crystal; theory; remark; normal stiffness [GPa/nm]
bilayer PtO2; r2SCAN+rVV10; this method failed a lab check: normal stiffness; 135.5